Calculated properties

Formula	Symmetry	Method	Remark	Result
TiTaCr	Cmmm	r²SCAN	-	volume of the unit cell (Z = 20) 973.8 Å³; volume per atom 16.23 Å³
niobium mononitride	I4_1md	AM05	-	unit cell volume (Z = 4) 85.37 Å³
WPt	Pmma	PBEsol	-	unit cell volume (Z = 2) 60.22 Å³; volume per atom 15.05 Å³
C14H14MnN4O4	Iba2	r²SCAN+rVV10	-	unit cell volume (148 atoms) 1375 Å³
BeMg3Te4	P-43m	MACE-MPA-0 (machine-learned potential)	-	unit-cell volume 248.4 Å³; number of atoms in the cell 8
BaV2O6·H2O	P2_12_12_1	MS2	-	unit cell volume (Z = 4) 658.1 Å³
La2BiTiO6	Fm-3m	LDA	-	volume of the unit cell 563.1 Å³; number of formula units Z 4
Ca2MgH6	I4/mmm	PBEsol	-	conventional cell volume 190.8 Å³; number of atoms in the cell 18; volume per atom 10.60 Å³
HfZrTiSe6	P312	BEEF-vdW	-	cell volume 239.3 Å³; number of atoms in the cell 9
GaAlP2	P-4m2	PBE	-	unit cell volume 83.49 Å³; number of formula units Z 1
HfZrTi2S8	P1	PBE	-	cell volume V (12 atoms) 226.0 Å³
Y2MnV3Al4C2	Fmmm	r²SCAN	not the ground state	cell volume (48 atoms) 750.2 Å³
NiPd	Pm-3m	LDA	doubtful	cell volume 24.37 Å³; number of formula units Z 1; volume per atom 12.18 Å³
Hg2GeO4	Fddd	r²SCAN	-	volume of the unit cell 830.5 Å³; number of formula units Z 8
rock-salt aluminium phosphide	Fm-3m	PBE	-	cell volume V 130.8 Å³; number of formula units Z 4; volume per atom 16.35 Å³
Zn3HgSe2STe	Pm	PBEsol	-	cell volume V 194.8 Å³; number of formula units Z 1; volume per atom 24.35 Å³
Al3Ga2N5	I-4m2	optPBE-vdW	-	cell volume 222.8 Å³; number of atoms in the cell 20
GaAl2As3	I-4m2	PBEsol	-	unit cell volume (12 atoms) 274.4 Å³
lithium scandate	I-42d	MACE-MPA-0 (machine-learned potential)	-	unit cell volume 204.9 Å³; number of formula units Z 4; volume per atom 12.81 Å³
IrO2	P42/mnm	PBEsol	-	cell volume V (Z = 2) 63.65 Å³
Ti4MnAl3	P4/mmm	r²SCAN	-	conventional cell volume (8 atoms) 129.5 Å³
Cs2Sn2Cl3Br3	Pmmm	PET-OMat-S (machine-learned potential)	-	unit-cell volume 384.8 Å³; number of formula units Z 1; volume per atom 38.48 Å³
B2 CoFe	Pm-3m	LDA	-	unit-cell volume (2 atoms) 21.24 Å³
RuPt2	I4/mmm	r²SCAN	-	unit-cell volume (Z = 2) 88.08 Å³
PrEuTiO4	P4/nmm	r²SCAN+U	-	cell volume V (14 atoms) 255.5 Å³; volume per atom 18.25 Å³
In5GaSbAs5	P3m1	PBEsol	-	cell volume V 339.6 Å³; number of formula units Z 1
ordered InAs0.5Sb0.5	P3m1	PBE	-	cell volume 132.1 Å³; number of atoms in the cell 4
HfTaC2	R-3m	PBEsol	-	unit cell volume (hexagonal axes) 138.2 Å³; number of atoms in the cell 12
Zn6SeTe5	P-3m1	PBEsol	-	unit cell volume 262.3 Å³; number of atoms in the cell 12
C10H15N3O8	P1	rVV10	-	unit cell volume (36 atoms) 307.2 Å³
ZrSnO4	Cmmm	PBEsol	-	cell volume (12 atoms) 149.1 Å³
CuAlSeTe	R3m	r²SCAN	-	unit cell volume (hexagonal axes) 296.9 Å³; number of formula units Z 3; volume per atom 24.74 Å³